Calculated properties

formula	space group	functional	hole effective mass (harmonic mean over directions) [m_0]
Zn4BeSe3Te2	Imm2	r²SCAN+SOC	0.279